Simulation summary

When rhombohedral Sc2InTe (R3m, no. 160) is calculated with DFT-PBEsol, the V/N is 24.5 Å3/atom.